First-principles data

* Pt2 Sn3 Te3 (R-3): r²SCAN volume of the conventional unit cell (hexagonal axes, Z = 6) 1320 Å³
* Ba2ScTaO6 (Pmm2): r²SCAN volume of the conventional unit cell 141.1 Å³, number of formula units Z 1, volume per atom 14.11 Å³
* SrCaPb (Pnma): optB86b-vdW volume of the conventional unit cell (12 atoms) 418.3 Å³
* MgTiO3 (R3m): PBE (remark: doubtful: the cell isn't fully relaxed) volume of the conventional unit cell (hexagonal axes, 15 atoms) 179.6 Å³, volume per atom 11.97 Å³
* Pd3 Pt8 Rh1 (P1): r²SCAN volume of the conventional unit cell 181.2 Å³, number of formula units Z 1, volume per atom 15.10 Å³
* Ag1 Au1 K2 Se2 (C2/m): r²SCAN volume of the conventional unit cell 352.9 Å³, number of atoms in the cell 12
* Mo1 N4 Si2 V1 (P3m1): r²SCAN volume of the conventional unit cell 84.01 Å³, number of formula units Z 1, volume per atom 10.50 Å³
* Ag1 Au6 Sb1 (Fmmm): r²SCAN volume of the conventional unit cell 590.1 Å³, number of formula units Z 4